First-principles data

| Formula | Symmetry | Case | Method | Phononic part of the thermal conductivity [W/(m K)] | Monoisotopic lattice thermal conductivity [W/(m K)] | Polycrystalline lattice thermal conductivity (100 nm grain size) [W/(m K)] | Lattice thermal diffusivity [mm²/s] | Isochoric volumetric heat capacity [MJ/(m³ K)] | Heat-capacity-weighted anharmonic phonon linewidth as a percentage of frequency |
|---|---|---|---|---|---|---|---|---|---|
| Ba3Zr2O7 | I4/mmm | at 300 K | r²SCAN | 3.3 | 3.3 | 2.7 | 1.5 | 2.19 | 4.5 |